Calculated properties

PET-OMat-S (machine-learned potential) predicts that WIrNiSi3 (Pmm2) has a cell volume V of 91.84 Å³ and a number of atoms in the cell of 6.

r2SCAN meta-GGA gives UOsB4 (Cmmm, #65) a unit cell volume of 242.0 Å³ and a number of formula units Z of 4.

r2SCAN meta-GGA predicts that Nb2W5C4O2N2 (P6_3/mmc, #194) has a conventional cell volume (Z = 2) of 325.2 Å³.

r2SCAN meta-GGA gives LiCa2Ga (Fm-3m, #225) a conventional cell volume (16 atoms) of 416.6 Å³.

r2SCAN+D3(BJ) gives Ga3Al2P2Sb3 (R3m) a cell volume (hexagonal axes) of 748.2 Å³ and a number of formula units Z of 3.

r2SCAN meta-GGA predicts that AgBi2CuO2S2 (P-4m2) has a conventional cell volume (Z = 1) of 136.1 Å³.

PET-MAD-S 1.6 (machine-learned potential) predicts that NbGaF3 (Pm-3m, #221) has a unit cell volume (Z = 1) of 77.23 Å³.

SCAN+rVV10 predicts that Cs2SiGeH6 (Pm, #6) has a cell volume V of 205.2 Å³ and a number of formula units Z of 1.

DFT-LDA gives rock salt scandium monosulfide (Fm-3m, #225) a unit-cell volume of 132.1 Å³ and a number of formula units Z of 4.

vdW-DF3-opt2 gives TiNbSb (I4mm, #107) a unit cell volume of 110.5 Å³, a number of formula units Z of 2 and a volume per atom of 18.41 Å³.

r2SCAN meta-GGA predicts that LuSc5Se4S4 (P-1, #2) has a volume of the conventional unit cell (Z = 1) of 305.1 Å³.

PBE+D3(BJ) predicts that ZrBr2Cl2 (P2, #3) has a cell volume (Z = 2) of 299.5 Å³.